DFT results

r2SCAN+rVV10 with HSE06 band edges run on ZnGeN2(100) [Pna21] deposited on GaN(10-10) [P63mc] (remark: this method missed its lab check) finished: conduction offset (film less substrate) = -0.02 eV
r2SCAN+rVV10 with dielectric-dependent hybrid r2SCAN band edges run on F-43m ZnSe(110) on I-42d CuGaSe2(110) (remark: this method missed its lab check) finished: conduction offset (film less substrate) = 0.41 eV